With r²SCAN, we obtain for Ir3Rh4Mg (C2/m) an imaginary part of the interband dielectric function at 3 eV of 15 and an imaginary part of the interband dielectric function at 5 eV of 5.4.

Calculations on SnAu4Sb3 (Pm-3m) with r²SCAN yield an imaginary part of the interband dielectric function at 3 eV of 6.5 and an imaginary part of the interband dielectric function at 5 eV of 2.9.